Calculated properties

AlCuNi5Mn (Immm, #71) was studied in r2SCAN, where its enthalpy of formation equals -0.26 eV per atom.

Within r2SCAN+rVV10, HoOCl (Pmmn, #59) is found to have an enthalpy of formation of -3.47 eV per atom. Experimentally, HoOCl (P4/nmm) has a formation enthalpy of -239.2 kcal/mol, or -3.458 eV/atom (298 K).

Within r2SCAN, AlGa5V2 (P4/mmm, #123) is found to have an enthalpy of formation of -0.21 eV per atom.

Within r2SCAN, LaRu2GeAs (I4mm) is found to have an enthalpy of formation of -0.83 eV per atom.

HgZn2SeTe2 (I-4m2, #119) was studied in PBEsol, where its enthalpy of formation equals -0.36 eV per atom.

AlSi2P5 (Cm, #8) was studied in r2SCAN, where its enthalpy of formation equals -0.26 eV per atom.

Mn2Pd3As (P-3m1) was studied in r2SCAN, where its enthalpy of formation equals -0.40 eV per atom.

AgKF3 (Pnma, #62) was studied in r2SCAN, where its enthalpy of formation equals -2.05 eV per atom.